Simulation summary

compound; space group; functional; result
Cs2CdPbCl6; Fm-3m; PET-MAD-S 1.6 (machine-learned potential); "unit-cell volume 1303 Å³; number of formula units Z 4"
RbCuTe; P-6m2; LDA; unit cell volume (3 atoms) 85.84 Å³
Ca3SnTe4; R-3m; r²SCAN; "volume of the conventional unit cell (hexagonal axes) 784.6 Å³; number of formula units Z 3"
GeSi3; R3m; PET-OMAD-S (machine-learned potential); "cell volume V (hexagonal axes) 247.2 Å³; number of formula units Z 3; volume per atom 20.60 Å³"
CaSnSSe; Pmm2; PET-MAD-S 1.6 (machine-learned potential); "cell volume 103.3 Å³; number of atoms in the cell 4"
W2TaAl3; Cmmm; r²SCAN; "cell volume V 187.3 Å³; number of atoms in the cell 12"
Tl3TaS4; I-43m; HSE06; "unit cell volume (16 atoms) 474.7 Å³; volume per atom 29.67 Å³"
BaLaBS4; C2/m; r²SCAN; cell volume V (Z = 4) 690.7 Å³
hexagonal La(OH)3; P63/m; r²SCAN; volume of the unit cell (Z = 2) 142.8 Å³
TiTaVB6; P6mm; GGA-PBE; "conventional cell volume 76.86 Å³; number of atoms in the cell 9"
LaPS; Pnma; HSE06; "unit-cell volume 270.5 Å³; number of formula units Z 4"
Ir2MnGa; P4/mmm; r²SCAN; unit cell volume (4 atoms) 55.48 Å³
HfSnO4; Pnc2; MACE-MPA-0 (machine-learned potential); "unit cell volume 148.3 Å³; number of atoms in the cell 12"
Y7NiPd2; Cmc21; r²SCAN; "unit-cell volume 1062 Å³; number of formula units Z 4; volume per atom 26.54 Å³"
Mg6Ag5Tl; P4/mmm; r²SCAN; "unit cell volume 227.9 Å³; number of formula units Z 1"
VTl2F4; I4/mmm; GGA-PBEsol; cell volume V (Z = 2) 233.1 Å³
Sr2CaS3; P-3m1; HSE06; "volume of the unit cell (Z = 1) 156.2 Å³; volume per atom 26.03 Å³"
MoAu8; I4/mmm; GGA-PBEsol; "cell volume 304.6 Å³; number of formula units Z 2; volume per atom 16.92 Å³"
PdSn2; Fm-3m; r²SCAN; conventional cell volume (12 atoms) 273.1 Å³
HfS2Br2; C2/m; r2SCAN+D4; "cell volume 529.0 Å³; number of formula units Z 4"
Ti4SiC3; R-3m; r²SCAN; "conventional cell volume (hexagonal axes, Z = 6) 553.9 Å³; volume per atom 11.54 Å³"
AgAuGeO2; C2/c; r²SCAN; "volume of the unit cell 319.7 Å³; number of atoms in the cell 20; volume per atom 15.99 Å³"
In3AsSb2; Cmc21; GGA-PBEsol; "unit cell volume 620.1 Å³; number of atoms in the cell 24; volume per atom 25.84 Å³"
MgGa; P42/mnm; r²SCAN; "volume of the conventional unit cell 347.0 Å³; number of atoms in the cell 16; volume per atom 21.69 Å³"
Mo2O2Br3Cl5; P1; rev-vdW-DF2; "unit cell volume 289.3 Å³; number of formula units Z 1; volume per atom 24.10 Å³"
ZrSc7Sb4; I-42m; GGA-PBEsol; "unit cell volume 538.0 Å³; number of formula units Z 2; volume per atom 22.42 Å³"
Al2RuO5; Pnna; r²SCAN; "volume of the conventional unit cell 300.8 Å³; number of atoms in the cell 32; volume per atom 9.400 Å³"
Sc2Zn2Al; P4/mbm; GGA-PBEsol; cell volume V (10 atoms) 179.1 Å³
NbPd6Au2; P42/mnm; r²SCAN; "unit cell volume 281.5 Å³; number of formula units Z 2; volume per atom 15.64 Å³"
Ge7S2SeTe4; R3m; r2SCANh; "unit cell volume (hexagonal axes) 1066 Å³; number of formula units Z 3"
Ca4InO5; I4/m; r2SCAN+rVV10; "volume of the conventional unit cell 277.8 Å³; number of atoms in the cell 20"
SrAg2Al; Cmcm; GGA-PBEsol; unit-cell volume (16 atoms) 365.1 Å³